Co2Ga3 [P-3m1], (0001) surface, ending in Ga over Co; r2SCAN; shift of the outer Ga atoms toward the vacuum, relative to the slab midplane: -0.07 Å
diamond cubic Si [Fd-3m], hole-type charge carriers; r²SCAN + SOC (remark: The undoped crystal's own electrons and holes change the coefficient by 10 μV/K or more up to 10¹⁹ per cm³ at 900 K, and the second set's often at heavier doping and lower temperature too. Those values hang on the gap, and on giving electrons and holes the same relaxation time. r2SCAN usually makes a gap too narrow. HSE06 gives these bands a gap of 1.13 eV); Seebeck coefficient S at T = 300 K and doping concentration 1e+18 cm⁻³: 505 μV/K; Seebeck coefficient S at T = 300 K and doping concentration 1e+19 cm⁻³: 311 μV/K; Seebeck coefficient S at T = 300 K and doping concentration 1e+20 cm⁻³: 137 μV/K; Seebeck coefficient S at T = 300 K and doping concentration 1e+21 cm⁻³: 35 μV/K
RhSbS [P213], neutral vacancy on the Rh sublattice (V_{Rh}), Rh-rich; r2SCAN; formation energy before geometry optimization: 3.88 eV; change in net magnetisation: 1 μ_B
C17H14O3S [P-1]; r²SCAN+rVV10; convex hull distance ΔE_hull: 199 meV/atom; E_coh: 5.16 eV per atom; ρ: 1.44 g/cm^3